DFT results

Task: estimate the r²SCAN result for Ta3MoAsP3 [Amm2].
Answer: volume of the conventional unit cell (Z = 2) 253.6 Å³ and volume per atom 15.85 Å³

Task: estimate the r²SCAN result for La2HfZrPt2 [Ibam].
Answer: volume of the conventional unit cell (24 atoms) 616.3 Å³

Task: estimate the GFN1-xTB (tight binding) result for Ti3WC2N2 [R-3m, No. 166].
Answer: volume of the conventional unit cell (hexagonal axes, 24 atoms) 223.9 Å³

Task: estimate the PET-OMat-S (machine-learned potential) result for Sr2MnSnO6 [I4/m, No. 87].
Answer: volume of the conventional unit cell (Z = 2) 252.4 Å³

Task: estimate the SevenNet-l3i5 (machine-learned potential) result for GeSe2O6 [P21/c, No. 14].
Answer: volume of the conventional unit cell 267.6 Å³, number of atoms in the cell 18 and volume per atom 14.86 Å³

Task: estimate the MACE-MPA-0 (machine-learned potential) result for ZrPtAs2Cl2 [P2/m].
Answer: volume of the conventional unit cell (Z = 1) 138.6 Å³

Task: estimate the r2SCAN+U result for Bi23Cu8CmO48 [C2, No. 5].
Answer: volume of the conventional unit cell 2400 Å³, number of atoms in the cell 160 and volume per atom 15.00 Å³

Q: What does r2SCAN+rVV10 give for K2TeSe [P3m1, No. 156]?
A: The volume of the conventional unit cell is 150.2 Å³ and the number of atoms in the cell is 4.

Task: estimate the GGA-PBEsol result for Co7Ag [Cm, No. 8].
Answer: volume of the conventional unit cell (16 atoms) 179.2 Å³ and volume per atom 11.20 Å³

Q: What does rev-vdW-DF2 give for WMoTe4 [P-3m1, No. 164]?
A: The volume of the conventional unit cell is 304.9 Å³ and the number of atoms in the cell is 12.

Q: What does MACE-MPA-0 (machine-learned potential) give for tetragonal dichromium boride?
A: The volume of the conventional unit cell is 112.9 Å³ and the number of formula units Z is 4.

Q: What does GGA-PBE give for Ru2GeSi [P21, No. 4]?
A: The volume of the conventional unit cell is 111.7 Å³, the number of formula units Z is 2 and the volume per atom is 13.97 Å³.